## Li2GeTeO6 in R3, no. 146
PET-OMat-S (machine-learned potential) results
unit cell volume (hexagonal axes): 293.2 Å³
number of formula units Z: 3

## FeMgO2 in C2/m
revPBE results
remark: not the ground state
volume of the unit cell: 81.04 Å³
number of formula units Z: 2

## Ba6SSe3Te2 in C2/m
PET-OMAD-S (machine-learned potential) results
cell volume V (24 atoms): 885.1 Å³
volume per atom: 36.88 Å³

## WNb3C4 in P-6m2, no. 187
r²SCAN+D3(BJ)-ATM results
unit-cell volume: 89.69 Å³
number of formula units Z: 1
volume per atom: 11.21 Å³

## VTa2NbO8 in Cmm2
PBEsol results
unit-cell volume (24 atoms): 272.7 Å³

## Zn5CdS5Se in P2
Stillinger-Weber (force field) results
unit-cell volume: 255.1 Å³
number of formula units Z: 1

## Ba2CaWO6 in I4/m, no. 87
PW91 results
unit cell volume: 301.0 Å³
number of atoms in the cell: 20
volume per atom: 15.05 Å³

## Ti2MoAl in Fm-3m
r2SCAN results
unit-cell volume (Z = 4): 254.8 Å³

## PtO in P42/mmc, no. 131
PET-MAD-S 1.6+D3(BJ) (machine-learned potential) results
unit cell volume (4 atoms): 50.46 Å³

## TaMo in Cmmm, no. 65
PBEsol results
conventional cell volume: 65.45 Å³
number of formula units Z: 2

## CdZnSSe in Pm, no. 6
MACE-MPA-0 (machine-learned potential) results
volume of the unit cell: 199.1 Å³
number of atoms in the cell: 8

## Ag9InGeBi in P3m1, no. 156
PBE results
volume of the unit cell: 233.0 Å³
number of formula units Z: 1

## half-Heusler ZrRhSb
PBEsol results
unit cell volume (Z = 4): 244.3 Å³

## RhCuAl2 in P4/mmm
r2SCAN results
cell volume (4 atoms): 52.41 Å³

## TiTaSi2 in Immm, no. 71
PBE results
unit cell volume (Z = 2): 122.6 Å³

## CrGeSbO6 in P42nm
r²SCAN+U results
conventional cell volume (18 atoms): 185.0 Å³

## Pb2SnTiO6 in I4mm, no. 107
rSCAN results
volume of the unit cell (20 atoms): 258.0 Å³

## Co2Cu in I4/mmm
PET-OMat-S (machine-learned potential) results
cell volume: 67.10 Å³
number of atoms in the cell: 6

## cuprite-type Au2O
WC results
cell volume V: 103.3 Å³
number of atoms in the cell: 6
volume per atom: 17.22 Å³

## RhAsTe in Pmn21, no. 31
r2SCAN results
cell volume V: 123.6 Å³
number of atoms in the cell: 6

## YNi3Ag2 in P6/mmm, no. 191
r2SCAN results
volume of the conventional unit cell (6 atoms): 94.90 Å³

## Ga2AlN3 in Imm2, no. 44
PET-OMat-S (machine-learned potential) results
volume of the conventional unit cell: 136.5 Å³
number of atoms in the cell: 12

## RhNiSi2Ge2 in Cm, no. 8
r2SCAN results
volume of the conventional unit cell (Z = 2): 180.6 Å³
volume per atom: 15.05 Å³

## RbPCl4 in C2/m, no. 12
r²SCAN+rVV10 results
cell volume V: 761.5 Å³
number of formula units Z: 4